crystal  symmetry  case  method  result
K2AgPS4  I-4, no. 82  wavelength: 1064  crystal optics for second-harmonic generation (r²SCAN's bands, shifted to HSE06's gap)  double refraction for 1064 nm light 0.098; shortest phase-matched second-harmonic wavelength 472 nm
CoVF8  C2/c, no. 15  -  r²SCAN+U  volume 14.8 Å3/atom